Simulation summary

DFT (LDA) gives Sc2 Se1 Te2 (space group R3̄m) a cell volume V (hexagonal axes) of 374.3 Å³ and a number of formula units Z of 3.
DFT (r2SCAN) predicts that TmV₃₁C₃₁H (space group C2/m) has a cell volume V of 1161 Å³ and a number of formula units Z of 2.
Stillinger-Weber (force field) predicts that Hg2 S1 Te2 Zn1 (space group P3m1) has a cell volume V of 172.6 Å³ and a number of atoms in the cell of 6.
r2SCAN+rVV10 gives NaLuSi2O4(OH)4 (space group P21) a cell volume V (32 atoms) of 291.8 Å³ and a volume per atom of 9.120 Å³.
DFT (r2SCAN) gives magnesium palladium antimonide (MgPd₆Sb) (space group P4/mmm) a cell volume V (Z = 1) of 125.4 Å³.
hybrid DFT (HSE06) gives Ge4 O3 S5 (space group P1) a cell volume V (Z = 1) of 257.2 Å³ and a volume per atom of 21.43 Å³.
DFT (PBE) gives ordered Mo₀.₃₇₅W₀.₆₂₅N (space group P3̄m1) (remark: doubtful: the cells may differ in a second way, such as a distortion that only some of them made, so their differences needn't come from the stated change) a cell volume V (16 atoms) of 162.9 Å³ and a volume per atom of 10.18 Å³.
DFT (PBEsol) gives Al5 As1 N1 P2 Sb1 (space group Cm) a cell volume V (Z = 2) of 393.4 Å³.
r2SCAN+rVV10 predicts that HgZn2Te2I2 (space group P-4m2) has a cell volume V of 234.7 Å³ and a number of formula units Z of 1.
DFT (PBEsol) predicts that barium cadmium arsenide (Ba₂CdAs₂) (space group Ibam) has a cell volume V of 635.8 Å³ and a number of atoms in the cell of 20.
PET-MAD-S 1.6 (machine-learned potential) predicts that intermetallic LaScPd₂Ga₂ (space group P3̄m1) has a cell volume V of 120.9 Å³ and a number of formula units Z of 1.
DFT (r2SCAN) gives calcium copper ruthenium germanide (CaCuRuGe₂) (space group I4̄m2) a cell volume V of 175.6 Å³ and a number of formula units Z of 2.
MACE-MPA-0 (machine-learned potential) gives Nb3Ir2PdZnIn2 (space group Amm2) a cell volume V of 302.5 Å³ and a number of atoms in the cell of 18.
optPBE-vdW predicts that H1 Te1 Y1 (space group P6₃/mmc) has a cell volume V of 119.9 Å³ and a number of atoms in the cell of 6.
DFT (PBEsol) gives strontium lead sulfide (Sr₄PbS₅) (space group I4/mmm) a cell volume V of 528.6 Å³ and a number of atoms in the cell of 20.
DFT (PBEsol) predicts that intermetallic BiCu₂Sn₄ (space group R3̄m) has a cell volume V (hexagonal axes, Z = 3) of 494.1 Å³ and a volume per atom of 23.53 Å³.